Hf7ZrO16 (space group I-4m2) by GW (G0W0 from r2SCAN) → renormalisation factor Z at the valence-band maximum 0.78, quasi-particle pole strength at the conduction band bottom 0.82, computed electronic band gap E_g with SOC included 6.68 eV